| Formula | Space group | Case | Method | Occupied surface-state energy referenced to the valence band top [eV] | Onset of empty surface states below the bulk CB edge [eV] | Half the trace of the surface stress tensor (tensile positive) [N/m] |
|---|---|---|---|---|---|---|
| Ni2SiO4 (111) | Fd-3m | half a layer of Ni termination above 4 O | r²SCAN+U | 0.14 | 1.89 | -1.1 |
| Na3In(PO4)2 | C2/m | (100) surface, ending in half a plane of O over Na | r2SCAN meta-GGA | 0.57 | 0.48 | 1.6 |